Q: What does r2SCAN give for Cs2 Li14 O14 Pb3 (Immm)?
A: The elastic constant (C44) is 43.9 GPa, the elastic constant (C55) is 58.2 GPa and the elastic constant (C66) is 42.3 GPa.

Q: What does r2SCAN give for Mg1 N4 Zr3 (I4/mmm)?
A: The elastic constant (C11) is 507 GPa, the elastic constant (C12) is 120 GPa, the elastic constant (C13) is 110 GPa, the elastic constant (C33) is 471 GPa, the elastic constant (C44) is 160 GPa and the elastic constant (C66) is 168 GPa.

Q: What does r2SCAN+rVV10 give for Ag(C6H6N4)(PF6) (P-1)?
A: The elastic constant (C24) is 7.9 GPa, the elastic constant (C25) is -1.0 GPa, the elastic constant (C26) is -28.4 GPa, the elastic constant (C34) is 8.3 GPa, the elastic constant (C35) is -0.8 GPa and the elastic constant (C36) is -0.9 GPa.

Task: estimate the r2SCAN result for B1 Hf4 N3 (Pm-3m).
Answer: elastic constant (C11) 526 GPa, elastic constant (C12) 113 GPa and elastic constant (C44) 162 GPa

Q: What does r2SCAN+rVV10 give for C6H6O2S (P2_1/c)?
A: The elastic constant (C44) is 5.5 GPa, the elastic constant (C55) is 6.9 GPa, the elastic constant (C66) is 13.7 GPa, the elastic constant (C15) is -1.0 GPa, the elastic constant (C25) is -2.5 GPa and the elastic constant (C35) is 0.5 GPa.

Task: estimate the r2SCAN result for ZrTiAu4 (P4/mmm).
Answer: elastic constant (C11) 175 GPa, elastic constant (C12) 164 GPa, elastic constant (C13) 120 GPa, elastic constant (C33) 274 GPa, elastic constant (C44) 68.3 GPa and elastic constant (C66) 106 GPa

Q: What does r2SCAN give for Zn1 Zr5 (C2/m)?
A: The elastic constant (C11) is 145 GPa, the elastic constant (C12) is 79.4 GPa, the elastic constant (C13) is 62.6 GPa, the elastic constant (C22) is 111 GPa, the elastic constant (C23) is 85.6 GPa and the elastic constant (C33) is 138 GPa.

Task: estimate the r2SCAN result for Au4 Ca5 (P2_1/c).
Answer: elastic constant (C44) 20.7 GPa, elastic constant (C55) 18.5 GPa, elastic constant (C66) 20.9 GPa, elastic constant (C15) -3.4 GPa, elastic constant (C25) -2.6 GPa and elastic constant (C35) -6.2 GPa